First-principles data

crystal; space group; functional; density of states within about 0.2 eV of the Fermi level [states/eV per atom]
Ti3Ir2Pd; P4/mmm; HSE06; 0.770